Computed values

formula  space group  method  remark  magnetic moment [μB per formula unit]
Co2V4Si5  Ibam  DFT-PBE  other calculations of this phase find no net moment  0.79